formula	symmetry	method	result
monoclinic KNaGe2H6	Pm	r2SCAN+D3(BJ)-ATM	unit cell volume 148.1 Å³; number of formula units Z 1
hexagonal Pd2Ga	P-62m	PBE	unit-cell volume 136.0 Å³; number of formula units Z 3; volume per atom 15.11 Å³
hexagonal TaWGe	P-62m	r2SCAN-L	unit cell volume (Z = 3) 144.8 Å³
rhombohedral Pb2CdWO6	R3	HSE06	unit cell volume (hexagonal axes) 429.3 Å³; number of atoms in the cell 30
rhombohedral lithium hydroxide	R3m	SevenNet-l3i5 (machine-learned potential)	conventional cell volume (hexagonal axes) 73.77 Å³; number of atoms in the cell 9
rhombohedral CdZnS2	R3m	r2SCAN	unit cell volume (hexagonal axes) 268.4 Å³; number of formula units Z 3
RbLiS	P4/nmm	PET-OMAD-S (machine-learned potential)	volume of the conventional unit cell 137.1 Å³; number of atoms in the cell 6
rhombohedral selenium trioxide	R-3c	SevenNet-l3i5 (machine-learned potential)	unit cell volume (hexagonal axes) 235.2 Å³; number of formula units Z 6
tetragonal RbTl4F5	I4/m	PBE0	unit cell volume (Z = 2) 454.8 Å³
orthorhombic Rb2Pd3S4	Fddd	r2SCAN	cell volume 1799 Å³; number of formula units Z 8; volume per atom 24.98 Å³
trigonal SrHfTeO6	P312	r2SCAN	volume of the unit cell 132.8 Å³; number of atoms in the cell 9
rhombohedral RuNiSi4	R-3m	vdW-DF-cx	cell volume V (hexagonal axes, 18 atoms) 256.0 Å³
orthorhombic ScNiC2	Amm2	WC	volume of the unit cell 83.09 Å³; number of atoms in the cell 8; volume per atom 10.39 Å³
TaRh	P4/mmm	PET-OMat-S (machine-learned potential)	volume of the unit cell (Z = 1) 31.86 Å³
orthorhombic Y2Te2S	Fddd	r2SCAN+rVV10	volume of the conventional unit cell (80 atoms) 2487 Å³
monoclinic Sc2YAlN4	Cm	PET-OMat-S (machine-learned potential)	volume of the conventional unit cell (16 atoms) 187.8 Å³; volume per atom 11.74 Å³